| formula | space group | functional | result |
|---|---|---|---|
| Cs5AuBr4 | #139 | r²SCAN+rVV10 | Cs-projected mean phonon frequency 54 cm-1; Au-projected mean phonon frequency 37 cm-1; Br-projected mean phonon frequency 69 cm-1 |
| YAuGe | #186 | DFT-r2SCAN | Y-projected mean phonon frequency 134 cm-1; Au-projected mean phonon frequency 78 cm-1; Ge-projected mean phonon frequency 162 cm-1 |
| Mg5Pd10Si16 | #216 | DFT-r2SCAN | arithmetic mean of the phonon frequencies 230 cm-1; Debye temperature from the first moment of the phonon density of states 442 K; largest gap in the vibrational density of states (VDOS) 57 cm-1; E_ZPE 42.8 meV per atom; cv at 298 K 0.420 J/(g K) |
| ordered Mg0.75Zn0.25O | #221 | DFT-r2SCAN | Mg-projected mean phonon frequency 341 cm-1; Zn-projected mean phonon frequency 189 cm-1; O-projected mean phonon frequency 429 cm-1 |
| LaYRu4P4 | #123 | DFT-r2SCAN | La-projected mean phonon frequency 93 cm-1; Y-projected mean phonon frequency 135 cm-1; Ru-projected mean phonon frequency 195 cm-1; P-projected mean phonon frequency 320 cm-1 |
| CuC10N4H4S4Cl2 | #2 | r²SCAN+rVV10 | arithmetic mean of the phonon frequencies 785 cm-1; Debye temperature from the first moment of the phonon density of states 1506 K; largest gap in the vibrational density of states (VDOS) 1580 cm-1; E_ZPE 146.0 meV per atom; cv at 298 K 0.724 J/(g K) |
| La5InS8 | #82 | DFT-r2SCAN | La-projected mean phonon frequency 105 cm-1; In-projected mean phonon frequency 67 cm-1; S-projected mean phonon frequency 201 cm-1 |
| Cu7Ge | #225 | DFT-r2SCAN | Cu-projected mean phonon frequency 159 cm-1; Ge-projected mean phonon frequency 156 cm-1 |